Simulation summary

Crystal  Theory  Remark  Result
junction between InxAl1−xAs (x = 0.5625) and In0.375Al0.625As0.8125Sb0.1875 on a (001) InP substrate  HSE06 + spin-orbit coupling  -  band offset CBM(second layer) − CBM(first layer) 0.265 eV; band offset VBM(first layer) − VBM(second layer) -0.155 eV; calculated Eg(first layer) 1.293 eV; calculated Eg(second layer) 1.403 eV
junction between MgxZn1−xO (x = 0.1875) and ZnO on a (0001) GaN substrate  HSE06 + spin-orbit coupling  -  band offset CBM(second layer) − CBM(first layer) -0.246 eV; calculated Eg(first layer) 2.84 eV; calculated Eg(second layer) 2.46 eV
β-Al0.25In0.25Ga1.5O3/β-Al0.25Ga1.75O3 on β-Al0.25In0.25Ga1.5O3(001)  a dielectric-dependent hybrid + spin-orbit coupling  -  band offset CBM(second layer) − CBM(first layer) 0.156 eV; calculated Eg(first layer) 4.929 eV; calculated Eg(second layer) 5.055 eV
junction between β-Al0.25In0.25Ga1.5O3 and β-(AlxGa1−x)2O3 (x = 0.25) on a (001) β-Al0.5Ga1.5O3 substrate  a dielectric-dependent hybrid + spin-orbit coupling  -  band offset CBM(second layer) − CBM(first layer) 0.396 eV; calculated Eg(first layer) 5.112 eV; calculated Eg(second layer) 5.547 eV
junction between InxAl1−xN (x = 0.3125) and InxAl1−xN (x = 0.125) on a (0001) GaN substrate  HSE06 + spin-orbit coupling  -  band offset CBM(second layer) − CBM(first layer) 0.887 eV; calculated Eg(first layer) 2.908 eV; calculated Eg(second layer) 4.338 eV
junction between In0.0625Al0.9375As0.25Sb0.75 and Al0.125Ga0.875As0.1875Sb0.8125 on a (001) InAs substrate  HSE06 + spin-orbit coupling  -  band offset CBM(second layer) − CBM(first layer) -0.472 eV; band offset VBM(first layer) − VBM(second layer) -0.397 eV; calculated Eg(first layer) 1.459 eV; calculated Eg(second layer) 0.590 eV
junction between AlxGa1−xAs (x = 0.5) and Ge on a (110) Ge substrate  HSE06 + spin-orbit coupling  this method failed a lab check: barrier for electrons  band offset CBM(second layer) − CBM(first layer) -0.311 eV
InAs0.6875Sb0.3125/In0.125Al0.875Sb on Al0.25Ga0.75Sb(001)  HSE06 + spin-orbit coupling  a layer has next to no gap  band offset CBM(second layer) − CBM(first layer) 1.32 eV; band offset VBM(first layer) − VBM(second layer) 0.0505 eV; calculated Eg(second layer) 1.37 eV
junction between ZnxCd1−xSe (x = 0.25) and CdxMg1−xSe (x = 0.125) on a (001) Zn0.25Cd0.75Se substrate  HSE06 + spin-orbit coupling  -  band offset CBM(second layer) − CBM(first layer) 0.916 eV; band offset VBM(first layer) − VBM(second layer) 0.668 eV; calculated Eg(first layer) 1.54 eV; calculated Eg(second layer) 3.12 eV
junction between Hg0.375Zn0.625S0.875Se0.125 and Hg0.1875Zn0.5Mg0.3125S on a (001) GaAs substrate  HSE06 + spin-orbit coupling  -  band offset CBM(second layer) − CBM(first layer) 0.475 eV; band offset VBM(first layer) − VBM(second layer) 0.456 eV; calculated Eg(first layer) 1.731 eV; calculated Eg(second layer) 2.662 eV
LaScO3/KNb0.75Sb0.25O3 on LaScO3(001)  a dielectric-dependent hybrid + spin-orbit coupling  this method failed a lab check: barrier for electrons  band offset CBM(second layer) − CBM(first layer) -3.204 eV
junction between InxAl1−xAs (x = 0.0625) and In0.375Al0.625As0.4375P0.5625 on a (001) GaAs substrate  HSE06 + spin-orbit coupling  -  band offset CBM(second layer) − CBM(first layer) 0.031 eV; band offset VBM(first layer) − VBM(second layer) 0.045 eV; calculated Eg(first layer) 1.923 eV; calculated Eg(second layer) 1.999 eV
KTa0.25Sb0.75O3/Sr0.5Pb0.5Zr0.5Hf0.5O3 on BaSn0.25Ti0.75O3(001)  a dielectric-dependent hybrid + spin-orbit coupling  this method failed a lab check: barrier for electrons  band offset CBM(second layer) − CBM(first layer) 2.957 eV
junction between HgxMg1−xSe (x = 0.5) and HgxCd1−xSe (x = 0.0625) on a (110) Hg0.5Mg0.5Se substrate  HSE06 + spin-orbit coupling  -  band offset CBM(second layer) − CBM(first layer) 0.004 eV; band offset VBM(first layer) − VBM(second layer) -0.154 eV; calculated Eg(first layer) 1.399 eV; calculated Eg(second layer) 1.248 eV
β-Al0.75Ga1.25O3/β-Al0.75In0.5Ga0.75O3 on β-Ga2O3(−201)  a dielectric-dependent hybrid + spin-orbit coupling  -  band offset CBM(second layer) − CBM(first layer) -0.359 eV; calculated Eg(first layer) 5.731 eV; calculated Eg(second layer) 4.969 eV
junction between β-AlGaO3 and β-(AlxGa1−x)2O3 (x = 0.625) on a (001) β-Al1.25Ga0.75O3 substrate  a dielectric-dependent hybrid + spin-orbit coupling  -  band offset CBM(second layer) − CBM(first layer) 0.221 eV; calculated Eg(first layer) 6.410 eV; calculated Eg(second layer) 6.701 eV